Calculated properties

According to DFT (PBEsol), In2Pb (C2/m) has a cell volume of 326.7 Å³ and a number of formula units Z of 4.

At the DFT (LDA) level, tetragonal Ga2 K1 Rb1 Te4 (I422, no. 97) shows a cell volume (16 atoms) of 483.9 Å³ and a volume per atom of 30.24 Å³.

At the hybrid DFT (HSE06) level, monoclinic Au1 Hf4 Ir3 (Pm, no. 6) shows a cell volume (8 atoms) of 146.1 Å³.

According to DFT (r2SCAN), trigonal Ir1 O6 Sr1 Te1 (P312, no. 149) has a cell volume (Z = 1) of 128.4 Å³.

According to DFT (PBE), rhombohedral Li2 Nb1 O6 Ta1 (R-3, no. 148) has a cell volume (hexagonal axes) of 325.4 Å³ and a number of formula units Z of 3.

According to DFT (PBEsol), cubic Ge (Ia-3, no. 206) has a cell volume of 333.8 Å³ and a number of atoms in the cell of 16.

At the PET-OMat-S (machine-learned potential) level, orthorhombic Si4 W1 Zr1 (F222, no. 22) shows a cell volume (24 atoms) of 359.4 Å³ and a volume per atom of 14.97 Å³.

At the DFT (PBEsol) level, NaAlS2 (C2/c) shows a cell volume of 341.0 Å³, a number of atoms in the cell of 16 and a volume per atom of 21.31 Å³.

At the PET-OMAD-S (machine-learned potential) level, NaLiCl2 (P4/mmm) shows a cell volume of 77.78 Å³ and a number of atoms in the cell of 4.

According to DFT (PBEsol), trigonal As1 Ga3 In1 Sb3 (P3m1, no. 156) has a cell volume of 228.0 Å³ and a number of formula units Z of 1.

According to r2SCAN+rVV10, VMoTe2Cl6O3F7 (Pm) has a cell volume of 362.6 Å³, a number of atoms in the cell of 20 and a volume per atom of 18.13 Å³.

At the PET-OMat-S (machine-learned potential) level, tetragonal Al2 Ni1 Rh1 (P4/mmm, no. 123) shows a cell volume (Z = 1) of 51.26 Å³.